Computed values

formula, space group, case, theory, remark, result, observed
rhombohedral MgCo2F6, R3, -, r2SCAN+U and PBEsol+U, -, C15 2.5 GPa, -
rhombohedral Ni3Cu2, R-3m, -, r2SCAN, -, R(450 nm) 65 %; R(550 nm) 67 %; R(633 nm) 70 %; R(650 nm) 71 %, -
MoSn3Se8, -, sheet, r2SCAN, not the ground state, net magnetization 0.12 μ_B/atom, -
triclinic C17H13ClN2O, P-1, -, r2SCAN+rVV10, -, 2p orbital population per C atom (occupied states) 2.7; band center ε_2p − E_VBM of occupied C states -5.22 eV; 1s orbital population per H atom (occupied states) 0.6; band center ε_1s − E_VBM of occupied H states -6.40 eV; 2p orbital population per O atom (occupied states) 4.5; band center ε_2p − E_VBM of occupied O states -5.15 eV, -
monoclinic K2Mn2C12O12·2H2O, P21/c, -, r2SCAN+rVV10, -, energy above hull (E_hull) 127 meV/atom; energy of cohesion 5.57 eV per atom; D_calc 2.52 g/cm3, -
monoclinic CsO3 (cesium ozonide), P21/c, -, r2SCAN shifted to the HSE06 gap, -, "n (λ = 589 nm, E at 9° to a) 1.51; real part of the refractive index for E ∥ b at 589 nm 1.60; refractive index at 589 nm for light polarized nearly perpendicular to the ab plane 1.81", -
monoclinic K2SrUTe4, P2/m, -, r2SCAN+rVV10, -, magnetisation μ_0M 0.078 T, -
monoclinic AgGeSeS2, C2/m, (001) plane strained biaxially by -1.5%, optB88-vdW, -, computed E_gap 0.00 eV, -
monoclinic C12H8CuN6O7, C2/c, -, r2SCAN+rVV10, -, G 8.1 GPa; Young's modulus (Y) 21.6 GPa; ν 0.33; D_calc 1.96 g/cm3; bulk modulus −V(∂P/∂V) 19.5 GPa; universal anisotropy 1.7, -
VO2(M1), P21/c, -, r2SCAN+U, -, hole effective density of states (Nv) at 300 K 1.1e+20 cm⁻³; energy separation to the next valence band of the same spin 0.00 eV; energy spacing ΔE between the α- and β-spin valence-band tops 0.85 eV, -
rhombohedral In7Te10, R32, -, r2SCAN+rVV10, -, electron mass m* in the basal (ab) plane 1.3 m_e; conduction-band effective mass along c 0.54 m_e, -
monoclinic Ag4TiTe2S2, C2, -, PET-OMat-S (machine-learned potential), -, incompressibility 38 GPa, -
tetragonal Sr2GdCu2NbO8, I4/mcm, -, r2SCAN, -, net magnetization 0.00 μ_B/atom, -
orthorhombic Li5NpN4, Immm, -, r2SCAN, -, valence-band separation E_v1 − E_v2 0.24 eV, -
orthorhombic Pt10PbGe, Pmmm, -, PBEsol, -, volume per atom 15.6 Å^3/atom, -
scheelite-type sodium periodate, -, -, r2SCANh, -, static ε_r 7.9, "static permittivity = 6.3 (scheelite structure, polycrystal, 298 K)"
wurtzite boron phosphide, P63mc, "Ge_B, defect formation energy minimized over growth conditions", r2SCAN with HSE06 band edges, -, "defect formation energy ΔH_D,q (q = +1, E_F = E_V) 1.28 eV; defect formation energy ΔH_D,q (q = 0, E_F = E_V) 2.94 eV", -
hexagonal Fe3Ni13, P-6m2, -, r2SCAN, -, maximum local moment m_max 3.15 μ_B; magnetisation μ_0M 1.24 T; absolute value of the spin polarization at E_F 64 %; E(lowest non-FM order) − E(FM) 35 meV per magnetic atom, -
tetragonal Pd12Au3Al, P4/mmm, -, r2SCAN, -, magnetisation μ_0M 0.022 T; spin polarisation at the Fermi level -8 %, -
hexagonal tungsten mononitride (10-12) on tetragonal zirconia(001), -, -, r2SCAN+rVV10 with HSE06 band edges, this method failed a lab check: a barrier's change between two metals on one substrate, Schottky barrier to the conduction band 0.94 eV; Schottky barrier to the valence band 4.75 eV, -
triclinic PdSe2Br6, P-1, -, r2SCAN+rVV10, -, 4d orbital population per Pd atom (occupied states) 8.9; band center ε_4d − E_VBM of occupied Pd states -2.02 eV; 4p orbital population per Se atom (occupied states) 3.6; 4p orbital population per Br atom (occupied states) 5.2; band center ε_4p − E_VBM of occupied Br states -2.23 eV, -
cubic calcium(110) deposited on rhombohedral lanthanum aluminate (10-14), -, -, r2SCAN+rVV10, -, shortest film–substrate distance 2.35 Å; interfacial dipole shift -0.10 eV, -
monoclinic Ca2Au7Sn2, C2/m, -, r2SCAN, -, interband contribution to ε_2 at 0.5 eV 93; interband contribution to ε_2 at 0.75 eV 58; interband contribution to ε_2 at 1 eV 35; interband contribution to ε_2 at 1.25 eV 26; interband contribution to ε_2 at 1.5 eV 21; interband contribution to ε_2 at 2 eV 15, -
orthorhombic CaAgZn, Ima2, -, r2SCAN, -, nearest-neighbour spacing d(Zn–Zn) 2.60 Å; shortest Ag–Zn bond length 2.65 Å; shortest Ca–Zn bond length 3.13 Å, -
rhombohedral Zr6CON2, R3, -, r2SCAN, -, R(450 nm) 39 %; R(550 nm) 40 %; R(633 nm) 46 %; R(650 nm) 46 %, -
Na2C2O4, P21/c, electrons, HSE06 with spin–orbit coupling, -, thermoelectric power (TEP) at 900 K with doping of 1e+18 per cubic centimetre -758 uV/K; thermoelectric power (TEP) at 900 K with doping of 1e+19 per cubic centimetre -559 uV/K; thermoelectric power (TEP) at 900 K with doping of 1e+20 per cubic centimetre -362 uV/K; thermoelectric power (TEP) at 900 K with doping of 1e+21 per cubic centimetre -171 uV/K, -
tetragonal Ba5AgIn4, P4/mmm, -, r2SCAN, -, "unscreened intraband plasma energy 3.77 eV; minimum principal-axis bare plasma energy ħω_p,min 3.09 eV; lowest plasmon energy 9.09 eV; plasmonic quality factor −ε_1/ε_2 at 633 nm 0.51; fraction of incident sunlight absorbed by an opaque specimen 38 %; fraction of daylight transmitted by a 10-nm-thick film 35 %", -
zincblende gallium bismuthide, -, -, r2SCAN+rVV10, -, optical absorption per unit volume of a small spherical particle in water between 400 and 700 nm 10 μm²/μm³; optical absorption per unit volume of a small spherical particle in water between 700 and 1350 nm 4.4 μm²/μm³, -
monoclinic SnVO2, C2/m, "Va_Sn^×, Sn-rich conditions", r2SCAN+U, -, unrelaxed defect formation energy 0.46 eV; change in net magnetic moment 0.0 μ_B, -
HfZr2Ni4Bi4, I-42m, -, r2SCAN, -, mean polar LO phonon energy 28 meV, -
orthorhombic WMn2InB4, Pmmm, -, r2SCAN, doubtful, orbital moment m_orb of the most strongly magnetic element 0.014 μ_B, -
cubic ZrNi4Zn, F-43m, -, r2SCAN, -, "bandwidth of hyperbolic dispersion 0.00 eV; C*_ab 9; CIE 1976 lightness (L*) 79; CIE a* 8; b* value 5; minimum principal-axis plasma energy ħω_p,min 2.98 eV", -